- monoclinic CoNi3Pt2 (C2/m, #12): r2SCAN meta-GGA energy above the convex hull of competing phases 44 meV/atom, Fermi-level density of states 0.83 per eV per atom
- tetragonal SrTe2 (I4/mcm, #140), hole carriers: HSE06 + spin-orbit coupling S (300 K, doping 1e+18 cm⁻³) 390 μV K⁻¹, S (300 K, doping 1e+19 cm⁻³) 201 μV K⁻¹, S (300 K, doping 1e+20 cm⁻³) 64 μV K⁻¹